DFT results

- orthorhombic CaAl2Se2S2 (Cccm, orthorhombic), at 600 kelvin: DFT-r2SCAN median speed of heat-carrying phonons along the lowest-κ direction 1.7 km/s, τ_median of heat carriers along the axis of smallest κ 2.0 ps
- tetragonal TmBi2O4Cl (P4/mmm, tetragonal), at 600 kelvin: DFT-r2SCAN median speed of heat-carrying phonons along the lowest-κ direction 1.3 km/s, τ_median of heat carriers along the axis of smallest κ 11 ps